{"compound": "ZnHg4Se2Te3", "space_group": "C2/m, No. 12", "method": "PBEsol+D3", "density of electronic states g(E) within roughly 0.2 eV on either side of the Fermi level [states/eV per atom]": 0.481}
{"compound": "Na3Cr3SiSe8", "space_group": "R-3m, No. 166", "method": "HSE06", "calculated energy band gap [eV]": 1.3}
{"compound": "DyPd2Ge2", "space_group": "I4/mmm, No. 139", "method": "r2SCAN", "electron-phonon coupling strength": 0.53, "percentage of the electron-phonon coupling constant λ from the three lowest branches [%]": 43, "T_c (superconducting, no 4f moments) [K]": 1.1, "T_c (anisotropic gap, no 4f moments) [K]": 1.1, "T_c (McMillan, no 4f moments) [K]": 1.2, "superconducting transition temperature from the Allen–Dynes equation without 4f moments [K]": 1.2}
{"compound": "Zr2TaRh", "space_group": "Cmmm", "method": "PBEsol", "V/N [Å³ per atom]": 18}
{"compound": "Li4Ba3Sb4", "space_group": "Immm, No. 71", "method": "r2SCAN with spin–orbit coupling", "remark": "The undoped crystal's own electrons and holes change the coefficient by 10 μV/K or more up to 10²⁰ per cm³ at 300 K, up to 10²⁰ at 600 K and up to 10²⁰ at 900 K, and the second set's often at heavier doping and lower temperature too. Those values, of which some even have their sign reversed, hang on the overlap, and on giving electrons and holes the same relaxation time. r2SCAN can close a real gap. HSE06 gives these bands a gap of 0.02 eV", "intrinsic Seebeck coefficient at 300 K [μV K⁻¹]": 2, "intrinsic Seebeck coefficient at 600 K [μV K⁻¹]": 3, "intrinsic Seebeck coefficient at 900 K [μV K⁻¹]": -3}
{"compound": "Li2MnHfS4", "space_group": "P2/m, No. 10", "method": "r2SCAN", "antiferromagnetic transition temperature [K]": 37, "mean-field transition temperature T_MF [K]": 56, "T_CW [K]": -74, "magnon bandwidth W [meV]": 6.3, "maximum magnon velocity [km/s]": 4.9, "lowest magnon velocity [km/s]": 0.90}
{"compound": "cubic perovskite BaNbO3 (100)", "method": "r2SCAN", "work function [eV]": 1.8}
{"compound": "HfRu2Al10", "space_group": "Cmcm", "method": "r2SCAN", "principal component of the electric field gradient at the hafnium site [×10²¹ V/m²]": 11.9, "EFG asymmetry (Hf)": 0.35, "Hf quadrupolar coupling magnitude [MHz]": 969, "highest pure quadrupole resonance frequency of hafnium [MHz]": 205, "principal component of the electric field gradient at the ruthenium site [×10²¹ V/m²]": 2.14, "EFG asymmetry (Ru)": 0.49}
{"compound": "W3MoSe4S4", "space_group": "P3m1, No. 156", "method": "r2SCAN+rVV10", "B_0 [GPa]": 56}
{"compound": "DyIr2B2", "space_group": "Fddd, No. 70", "method": "r2SCAN", "remark": "4f levels left out", "calculated energy band gap [eV]": 0.0}
{"compound": "BaSn2O3", "space_group": "Cmcm", "method": "r2SCAN", "electron Fröhlich parameter α_e": 1.22, "stabilisation energy of the electron polaron [meV]": 47, "e⁻ polaron eff. mass [m_0]": 0.32, "valence-band Fröhlich constant": 1.35, "binding energy of the hole polaron [meV]": 51, "effective mass of the hole polaron [m_0]": 0.45}
{"compound": "RbFe2AuI8", "space_group": "C2/m, No. 12", "method": "r2SCAN+U+rVV10", "mean Bader effective charge Q_B of Rb [e]": 0.86, "mean Bader effective charge Q_B of Fe [e]": 1.09, "mean Bader effective charge Q_B of Au [e]": 0.14, "mean Bader effective charge Q_B of I [e]": -0.40}
{"compound": "Y3InO6", "space_group": "R-3, No. 148", "system": "at 300 K", "method": "r2SCAN", "κ_L,a [W/(m K)]": 13, "κ_L along b [W/(m K)]": 13, "κ_lat (c axis) [W/(m K)]": 12}
{"compound": "SrCo3(CO3)4", "space_group": "R3, No. 146", "method": "r2SCAN+U", "elastic shear modulus [GPa]": 33.4, "E [GPa]": 91.1, "ν": 0.37, "density [g/cm^3]": 3.94, "bulk modulus B [GPa]": 107, "universal elastic anisotropy (A_U)": 2.0}
{"compound": "TiMoB4", "space_group": "P6/mmm, No. 191", "system": "O replacing B, 1 in 16", "method": "HSE06", "density of electronic states g(E) within roughly 0.4 eV on either side of the Fermi level [states/eV per atom]": 0.240}
{"compound": "TiVCrFe", "space_group": "P4mm, No. 99", "method": "r2SCAN", "mean interband ε″ (800–2500 nm)": 32}